Ba3La3YO9 [R3, No. 146] / MGGAC / electron effective mass: 0.67 m0
C11H13N5O6 [P-1, No. 2] / r²SCAN+rVV10 / V/N: 9.4 Å³ per atom
La5Al4 [C2/m, No. 12] / r²SCAN / plasma frequency: 2.59 eV / rms electron group velocity at EF: 3.35 ×10⁵ m/s / ρ0 × λ: 26.5 ×10⁻¹⁶ Ω m² / lowest Drude plasma frequency: 2.25 eV / highest plasma frequency ωp in any direction: 2.77 eV / ρλ along the most favorable axis: 21.9 ×10⁻¹⁶ Ω m²
high-pressure orthorhombic FeP4(010) surface, 10.1 Å thick layer / HSE06 / calculated direct band gap: 1.168 eV; vs lab value: bulk FeP4 (monoclinic, P21/c): band gap 0.32 eV (300 K, thermal gap, twice the resistivity activation energy, resistivity vs temperature)